Computed values

With DFT-r2SCAN, we obtain for AuPd8Ti2 (C2/m) a NN Ti–Pd separation of 2.57 Å and a NN Pd–Au separation of 2.75 Å. With DFT-r2SCAN, we obtain for PdPt2B2 (Cc) an imaginary dielectric function ε2 (interband only) at 3 eV of 15 and an imaginary dielectric function ε2 (interband only) at 5 eV of 11. Calculations on Au7Ba2As (P-4m2) with DFT-r2SCAN yield a density of states at the Fermi energy including spin-orbit interaction of 0.28 per eV per atom. Calculations on FeCuF6 (R-3) with DFT-HSE06 yield an electronic contribution to the dielectric constant of 3.51, a RI of 1.87, a birefringence of 0.054, an electronic zero-frequency reflectivity R(0) of 0.092 and an electronic dipole polarizability of 10.4 Å³ per formula unit.